First-principles data

TaNiSi in P6̄2m, no. 189 | r2SCAN | conventional cell volume: 120.0 Å³ | number of formula units Z: 3
Ti₇NiSi₈ in Pm, no. 6 | SevenNet-l3i5 (machine-learned potential) | unit-cell volume (Z = 1): 233.5 Å³
Sr₂HfSnN₄ in C2/m, no. 12 | SevenNet-l3i5 (machine-learned potential) | volume of the unit cell: 233.3 Å³ | number of formula units Z: 2 | volume per atom: 14.58 Å³
KNaLiVSe₄ in I4̄, no. 82 | SevenNet-l3i5 (machine-learned potential) | unit-cell volume: 448.7 Å³ | number of formula units Z: 2